NaLi3Cu2Sn2 [R3m]
functional: r²SCAN
least plasma energy over polarisations: 5.80 eV
ratio of the second-greatest to the greatest of the three principal plasma energies: 1
share of sunlight that a flat surface absorbs: 34 %
transmittance of daylight through a film 10 nm thick: 86 %
plasmonic quality −ε1/ε2 at 633 nm: 2.08
reflectance at 633 nm: 68 %

SrBi2Ti2Nb2O12 [P-4m2]
functional: r²SCAN
least plasma energy over polarisations: 3.51 eV
ratio of the second-greatest to the greatest of the three principal plasma energies: 1
share of sunlight that a flat surface absorbs: 63 %
transmittance of daylight through a film 10 nm thick: 90 %
plasmonic quality −ε1/ε2 at 633 nm: 0.00
reflectance at 633 nm: 6 %

cubic SrNd3Te4 [#221], wavelength: 633, thickness: 10
functional: GGA-PBEsol
least plasma energy over polarisations: 4.89 eV
ratio of the second-greatest to the greatest of the three principal plasma energies: 1
reflectance at 633 nm: 11 %
plasmonic quality −ε1/ε2 at 633 nm: 0.00
lightness L*: 47
redness a*: 0.00

rhombohedral Ba3La2Ge2Se4 [#166], wavelength: 555, thickness: 200
functional: GGA-PBEsol
least plasma energy over polarisations: 0.61 eV
ratio of the second-greatest to the greatest of the three principal plasma energies: 1
reflectance at 555 nm: 26 %
plasmonic quality −ε1/ε2 at 555 nm: 0.00
lightness L*: 57
redness a*: -4

NaCuMn4Te6 [Cm], wavelength: 633, thickness: 10
functional: r²SCAN
least plasma energy over polarisations: 1.38 eV
ratio of the second-greatest to the greatest of the three principal plasma energies: 0.95
reflectance at 633 nm: 14 %
plasmonic quality −ε1/ε2 at 633 nm: 0.00
lightness L*: 50
redness a*: -5

trigonal YSc2ON2 [#156]
functional: r²SCAN
least plasma energy over polarisations: 3.24 eV
ratio of the second-greatest to the greatest of the three principal plasma energies: 1
share of sunlight that a flat surface absorbs: 42 %
transmittance of daylight through a film 10 nm thick: 92 %
plasmonic quality −ε1/ε2 at 633 nm: 1.85
reflectance at 633 nm: 62 %